{"compound": "film of cubic LaAlO₃ (100) on tetragonal Ba₄As₂O (001)", "method": "r2SCAN+rVV10", "interface separation energy [J/m^2]": 1.24, "minimum interfacial distance [angstrom]": 2.62, "dipole potential step across the interface [eV]": -2.23}
{"compound": "film of cubic Al (100) on tetragonal AgLaOS (102)", "method": "r2SCAN+rVV10", "remark": "this method failed a lab check: work of separation", "interface separation energy [J/m^2]": 1.39}
{"compound": "film of hexagonal Pt₂Ge (101̄0) on monoclinic MgGeO₃ (110)", "method": "r2SCAN+rVV10", "remark": "this method failed a lab check: work of separation", "interface separation energy [J/m^2]": 0.83}
{"compound": "film of cubic BP (110) on cubic GaN (110)", "method": "r2SCAN+rVV10", "interface separation energy [J/m^2]": 4.13, "minimum interfacial distance [angstrom]": 1.58, "dipole potential step across the interface [eV]": 1.38}
{"compound": "film of orthorhombic Zr₃AlN (010) on orthorhombic SrSn (010)", "method": "r2SCAN+rVV10", "interface separation energy [J/m^2]": 1.75, "minimum interfacial distance [angstrom]": 3.01, "ΔΦ (Zr₃AlN relative to SrSn) [eV]": 1.89}
{"compound": "film of hexagonal MnTe (101̄2) on cubic Si (110)", "method": "r2SCAN+rVV10", "interface separation energy [J/m^2]": 1.24, "minimum interfacial distance [angstrom]": 2.50, "dipole potential step across the interface [eV]": -0.788}
{"compound": "film of hexagonal Ti₂AlC (0001) on orthorhombic WTe₂ (001)", "method": "r2SCAN+rVV10", "interface separation energy [J/m^2]": 1.99, "minimum interfacial distance [angstrom]": 2.63, "ΔΦ (Ti₂AlC relative to WTe₂) [eV]": 0.141}
{"compound": "film of tetragonal FeNi (100) on rhombohedral Ni₃Se₂ (011̄2)", "method": "r2SCAN+rVV10", "interface separation energy [J/m^2]": 3.11, "minimum interfacial distance [angstrom]": 2.41, "ΔΦ (FeNi relative to Ni₃Se₂) [eV]": -0.96}
{"compound": "film of rhombohedral CuAlO₂ (011̄2) on orthorhombic PbZrO₃ (001)", "method": "r2SCAN+rVV10", "interface separation energy [J/m^2]": 1.88, "minimum interfacial distance [angstrom]": 1.92, "dipole potential step across the interface [eV]": 1.48}
{"compound": "film of orthorhombic Ta₃N₅ (001) on monoclinic Nb₂O₅ (100)", "method": "r2SCAN+rVV10", "interface separation energy [J/m^2]": 1.32, "minimum interfacial distance [angstrom]": 1.92, "dipole potential step across the interface [eV]": 0.181}
{"compound": "film of tetragonal ZnSnP₂ (110) on tetragonal Ga₂AsP (100) [zincblende (110)]", "method": "r2SCAN+rVV10", "interface separation work (W_sep) [J/m^2]": 1.99, "minimum distance across the interface [angstrom]": 2.33, "potential energy step across the interfacial dipole layer [eV]": 0.01}
{"compound": "film of orthorhombic TiSi (210) on hexagonal SrP (101̄0)", "method": "r2SCAN+rVV10", "remark": "this method failed a lab check: work of separation", "interface separation energy [J/m^2]": 1.58}
{"compound": "film of monoclinic NdNbO₄ (010) on TiO₂ (100) [P4₂/mnm]", "method": "r2SCAN+rVV10", "interface separation energy [J/m^2]": 0.647, "minimum interfacial distance [angstrom]": 1.96, "dipole potential step across the interface [eV]": -0.684}
{"compound": "Bi(0001) on TiSi(001) (FeB structure)", "method": "r2SCAN+rVV10", "work of interfacial separation per unit area [J/m^2]": 0.98, "work of adhesion Wad (at most 2γ_metal) [J/m^2]": 0.62, "θc [degrees]": 0, "interfacial separation [angstrom]": 2.15}
{"compound": "Pmmn Cu3Sn(100) on P42/mnm RuO2(110), fit 3", "method": "r2SCAN+rVV10", "interface separation energy [J/m^2]": 1.69, "minimum interfacial distance [angstrom]": 1.91, "ΔΦ (Cu₃Sn relative to RuO₂) [eV]": -0.775}
{"compound": "Pd (111) deposited on rhombohedral perovskite-type LaAlO₃ (101̄4)", "method": "r2SCAN+rVV10", "remark": "this method failed a lab check: a work of adhesion's change between two substrates", "work of interfacial separation per unit area [J/m^2]": 1.36, "work of adhesion Wad (at most 2γ_metal) [J/m^2]": 1.36, "θc [degrees]": 106}
{"compound": "Fm-3m HfN(100) on I41/amd Mo2N(001)", "method": "r2SCAN+rVV10", "interface separation energy [J/m^2]": 2.56, "minimum interfacial distance [angstrom]": 2.27, "ΔΦ (HfN relative to Mo₂N) [eV]": -1.62}
{"compound": "Fm-3m PtSn2(110) on Pm-3m PrCd(110)", "method": "r2SCAN+rVV10", "interface separation energy [J/m^2]": 2.03, "minimum interfacial distance [angstrom]": 2.92, "ΔΦ (PtSn₂ relative to PrCd) [eV]": 1.26}
{"compound": "film of tetragonal MoSi₂ (110) on tetragonal InGaP₂ (100) [zincblende (110)]", "method": "r2SCAN+rVV10", "remark": "this method failed a lab check: work of separation", "interface separation energy [J/m^2]": 1.67}
{"compound": "film of orthorhombic ZrPtGe (001) on trigonal SnSe₂ (0001)", "method": "r2SCAN+rVV10", "remark": "this method failed a lab check: work of separation", "interface separation energy [J/m^2]": 1.70}
{"compound": "Fm-3m Li2O(111) on P63/mmc InGaO3(0001)", "method": "r2SCAN+rVV10", "interface separation energy [J/m^2]": 0.554, "minimum interfacial distance [angstrom]": 1.93, "dipole potential step across the interface [eV]": -0.0329}
{"compound": "film of cubic LaRh₂ (100) on tetragonal TiAl₃ (001)", "method": "r2SCAN+rVV10", "interface separation energy [J/m^2]": 4.16, "minimum interfacial distance [angstrom]": 2.44, "ΔΦ (LaRh₂ relative to TiAl₃) [eV]": -0.29}
{"compound": "film of orthorhombic YScO₃ (110) on tetragonal CdAs₂ (110)", "method": "r2SCAN+rVV10", "interface separation energy [J/m^2]": 0.86, "minimum interfacial distance [angstrom]": 2.12, "dipole potential step across the interface [eV]": -1.03}
{"compound": "film of cubic NbN (100) on tetragonal SnO₂ (100)", "method": "r2SCAN+rVV10", "remark": "this method failed a lab check: work of separation", "interface separation energy [J/m^2]": 2.69}